YMg$_2$Au$_4$Ga (R-3m) was studied in DFT (r2SCAN), where its Drude plasma frequency equals 5.45 eV, its square root of the mean-square Fermi velocity equals 7.88 ×10⁵ m/s, its interconnect figure of merit ρλ equals 13.6 ×10⁻¹⁶ Ω m², its smallest intraband plasma frequency equals 5.35 eV, its largest intraband plasma frequency equals 5.49 eV and its figure of merit ρλ along the optimal transport axis equals 13.5 ×10⁻¹⁶ Ω m².